Calculated properties

InGa₃Se₄ in P3m1, trigonal by PBE+D3(BJ) => volume of the conventional unit cell 204.8 Å³, number of atoms in the cell 8
Ba₂Ca₂SbBiS in I4mm, tetragonal by DFT-HSE06 => volume of the conventional unit cell (Z = 2) 503.0 Å³, volume per atom 35.93 Å³
indium(II) telluride (InTe) in Fm-3m, cubic by DFT-PBEsol => volume of the conventional unit cell 233.8 Å³, number of formula units Z 4
Hg2CdSe2Cl2 in I212121 by DFT-PBE => volume of the conventional unit cell 849.0 Å³, number of formula units Z 4, volume per atom 30.32 Å³
zinc germanium dinitride (ZnGeN₂) in P-6m2, hexagonal by DFT (LDA) => volume of the conventional unit cell (Z = 1) 49.78 Å³
Mg₄ZnSeTe₄ in Cm, monoclinic by PET-MAD-S 1.6 (machine-learned potential) => volume of the conventional unit cell 621.3 Å³, number of formula units Z 2, volume per atom 31.07 Å³
Cr₃WTi₂C₆ in C2/m, monoclinic by DFT-PBEsol => volume of the conventional unit cell (Z = 2) 218.2 Å³
TaCoMo in P3m1, trigonal by EAM (force field) => volume of the conventional unit cell 45.52 Å³, number of formula units Z 1